Q: What does DFT (r2SCAN) give for Rb2Y2BiO6 (C2/m)?
A: The total spin magnetic moment with spin-orbit coupling is 1.00 μB per formula unit.

Q: What does DFT (r2SCAN) give for La5Ga2Te (I4/mcm)?
A: The total spin magnetic moment with spin-orbit coupling is 1.57 μB per formula unit.

Q: What does DFT (r2SCAN) give for La3AuIn2 (P4/mmm)?
A: The total spin magnetic moment with spin-orbit coupling is 0.29 μB per formula unit.

Task: estimate the DFT (r2SCAN) result for La4Ir (Cmce).
Answer: total spin magnetic moment with spin-orbit coupling 0.79 μB per formula unit